Calculated properties

When LaAg6Al2 (#123) is calculated with r2SCAN meta-GGA, the elastic modulus c11 is 124 GPa, the elastic modulus c12 is 47.0 GPa, the elastic modulus c13 is 84.8 GPa, the elastic modulus c33 is 107 GPa, the elastic modulus c44 is 49.8 GPa and the elastic modulus c66 is 17.5 GPa. When Y3Pt4Si4 (#71) is calculated with r2SCAN meta-GGA, the elastic modulus c44 is 59.6 GPa, the elastic modulus c55 is 62.2 GPa and the elastic modulus c66 is 19.5 GPa. When Zr2Ta4Al3C3 (#15) is calculated with r2SCAN meta-GGA, the elastic modulus c11 is 346 GPa, the elastic modulus c12 is 102 GPa, the elastic modulus c13 is 101 GPa, the elastic modulus c22 is 347 GPa, the elastic modulus c23 is 97.4 GPa and the elastic modulus c33 is 322 GPa. When Y4SbP2 (#63) is calculated with r²SCAN+rVV10, the elastic modulus c11 is 146 GPa, the elastic modulus c12 is 55.8 GPa, the elastic modulus c13 is 41.4 GPa, the elastic modulus c22 is 112 GPa, the elastic modulus c23 is 61.1 GPa and the elastic modulus c33 is 128 GPa. When CuPt-ordered In0.5Ga0.5As is calculated with r²SCAN+rVV10, the elastic modulus c11 is 117 GPa, the elastic modulus c12 is 40.2 GPa, the elastic modulus c13 is 35.5 GPa, the elastic modulus c33 is 133 GPa, the elastic modulus c44 is 31.6 GPa and the elastic modulus c14 is -10.5 GPa. When ζ-Mn2N (Pbcn) is calculated with r2SCAN meta-GGA, the elastic modulus c44 is 85.6 GPa, the elastic modulus c55 is 87.7 GPa and the elastic modulus c66 is 98.3 GPa. We ran r²SCAN+U on CoCO3 (R-3c) and found that its elastic modulus c11 is 267 GPa, its elastic modulus c12 is 113 GPa, its elastic modulus c13 is 83.7 GPa, its elastic modulus c33 is 160 GPa, its elastic modulus c44 is 54.4 GPa and its elastic modulus c14 is 17.7 GPa. We ran r2SCAN meta-GGA on NaEuCr2O8 (I-4m2) and found that its elastic modulus c11 is 137 GPa, its elastic modulus c12 is 19.8 GPa, its elastic modulus c13 is 38.4 GPa, its elastic modulus c33 is 191 GPa, its elastic modulus c44 is 29.1 GPa and its elastic modulus c66 is 6.7 GPa. We ran r²SCAN+rVV10 on Ba4As3 (#220) and found that its elastic modulus c11 is 65.2 GPa, its elastic modulus c12 is 19.9 GPa and its elastic modulus c44 is 11.4 GPa. When C7H10N2 (P21/c) is calculated with r²SCAN+rVV10, the elastic modulus c11 is 20.9 GPa, the elastic modulus c12 is 6.6 GPa, the elastic modulus c13 is 7.4 GPa, the elastic modulus c22 is 17.4 GPa, the elastic modulus c23 is 12.1 GPa and the elastic modulus c33 is 15.8 GPa. We ran r2SCAN meta-GGA on CrMnFeGe (#216) and found that its elastic modulus c11 is 169 GPa, its elastic modulus c12 is 120 GPa and its elastic modulus c44 is 120 GPa. When TlErSe2 (#166) is calculated with r²SCAN+rVV10, the elastic modulus c11 is 86.6 GPa, the elastic modulus c12 is 23.7 GPa, the elastic modulus c13 is 31.4 GPa, the elastic modulus c33 is 83.1 GPa, the elastic modulus c44 is 31.2 GPa and the elastic modulus c14 is 12.6 GPa. We ran r2SCAN meta-GGA on SrCa2Mg3 (#123) and found that its elastic modulus c11 is 30.6 GPa, its elastic modulus c12 is 21.6 GPa, its elastic modulus c13 is 20.5 GPa, its elastic modulus c33 is 32.6 GPa, its elastic modulus c44 is 25.0 GPa and its elastic modulus c66 is 26.0 GPa. When Mn12O7F17 (#1) is calculated with r²SCAN+U, the elastic modulus c11 is 135 GPa, the elastic modulus c12 is 89.3 GPa, the elastic modulus c13 is 89.4 GPa, the elastic modulus c22 is 139 GPa, the elastic modulus c23 is 68.5 GPa and the elastic modulus c33 is 178 GPa. When Sc4Rh2In5 (P2/m) is calculated with r2SCAN meta-GGA, the elastic modulus c11 is 143 GPa, the elastic modulus c12 is 49.6 GPa, the elastic modulus c13 is 54.8 GPa, the elastic modulus c22 is 110 GPa, the elastic modulus c23 is 57.5 GPa and the elastic modulus c33 is 144 GPa. We ran r²SCAN+U on MnCr3(PO4)6 (#1) and found that its elastic modulus c11 is 144 GPa, its elastic modulus c12 is 17.8 GPa, its elastic modulus c13 is 43.9 GPa, its elastic modulus c22 is 137 GPa, its elastic modulus c23 is 45.8 GPa and its elastic modulus c33 is 101 GPa.